DFT results

| Compound | Symmetry | Method | Result |
|---|---|---|---|
| InAs | #194 | PET-OMat-S (machine-learned potential) | unit cell volume (Z = 2) 96.49 Å³ |
| ScInO3 | #161 | MACE-MPA-0+D3(BJ) (machine-learned potential) | cell volume (hexagonal axes, 30 atoms) 371.8 Å³; volume per atom 12.39 Å³ |
| Ag2CuAl | #10 | r2SCAN | cell volume V (4 atoms) 61.19 Å³; volume per atom 15.30 Å³ |
| half-Heusler TaFeSb | F-43m | PBEsol | cell volume V 204.1 Å³; number of formula units Z 4 |
| HoPd3S4 | #223 | r2SCAN | unit cell volume (Z = 2) 295.0 Å³ |
| HfPtSe4 | #12 | r2SCAN+D3(BJ) | unit-cell volume (12 atoms) 284.1 Å³ |
| CaInSn | #194 | SevenNet-0 (machine-learned potential) | volume of the conventional unit cell (Z = 2) 165.7 Å³ |
| AgGeF3 | #14 | r2SCAN | volume of the unit cell (20 atoms) 328.8 Å³ |